Computed values

Pt3In2Bi [Cmcm] was studied in r2SCAN+rVV10, where its net magnetic moment μ equals 0.00 μ_B/atom.
NiK2As2 [Cmcm] was studied in r2SCAN, where its net magnetic moment μ equals 0.00 μ_B/atom.
Within r2SCAN+rVV10, NaCoF3 [Cmcm] is found to have a net magnetic moment μ of 0.60 μ_B/atom.
Within r2SCAN, Pd3MnGe2 [Pnma] is found to have a net magnetic moment μ of 0.66 μ_B/atom.
Sc3O4 [Cmcm] was studied in r2SCAN, where its net magnetic moment μ equals 0.00 μ_B/atom.
Within r2SCAN, Cr4AlAgSe8 [F-43m] is found to have a net magnetic moment μ of 0.86 μ_B/atom.
Within HSE06+D3, Sn2P2S6 [R-3] is found to have a net magnetic moment μ of 0.00 μ_B/atom.
AlF3 [P6322] was studied in r2SCAN, where its net magnetic moment μ equals 0.00 μ_B/atom.
Within r2SCAN, Ga3Y4Si [Pmm2] is found to have a net magnetic moment μ of 0.15 μ_B/atom.
Within r2SCAN+U, Cu6GdNaO8 [Pm-3] is found to have a net magnetic moment μ of 0.00 μ_B/atom.
Within r2SCAN, an IrUSi3(100) slab [I4mm] (8.2 Å slab) (remark: doubtful: the cell isn't fully relaxed) is found to have a net magnetic moment μ of 0.51 μ_B/atom.
Within r2SCAN, U3BiN4 [P4/mmm] is found to have a net magnetic moment μ of 0.13 μ_B/atom.
a MnK2Cl4Br2(101) slab [I4/mmm] (22.6 Å slab) was studied in HSE06, where its net magnetic moment μ equals 0.33 μ_B/atom.
Within HSE06, orthorhombic lanthanum gallate [Pnma] is found to have a net magnetic moment μ of 0.00 μ_B/atom.
Within r2SCAN+U, MoCaNa2F8 [Pmmm] is found to have a net magnetic moment μ of 0.17 μ_B/atom.
Within r2SCAN, CrMn2GeSe6 [R3] is found to have a net magnetic moment μ of 1.03 μ_B/atom.
Within r2SCAN, ScTbCaO4 [Pnma] (remark: 4f moments left out) is found to have a net magnetic moment μ of 0.00 μ_B/atom.
Within r2SCAN, Tl5Sr4Ba [P4/mmm] is found to have a net magnetic moment μ of 0.00 μ_B/atom.
FeHfP [Pnma] was studied in r2SCAN, where its net magnetic moment μ equals 0.00 μ_B/atom.
Nb13O33 [C2] was studied in r2SCAN, where its net magnetic moment μ equals 0.02 μ_B/atom.
NiPt2Fe [Pmmm] was studied in PBEsol, where its net magnetic moment μ equals 1.02 μ_B/atom.
Hg-1223 (Hg-1223) was studied in r2SCAN, where its net magnetic moment μ equals 0.00 μ_B/atom.
Pt14MnCr [P4/mmm] was studied in r2SCAN, where its net magnetic moment μ equals 0.14 μ_B/atom.
Cs2NaVClF5 [I4mm] (spins alternating (001) planes) was studied in HSE06, where its net magnetic moment μ equals 0.00 μ_B/atom.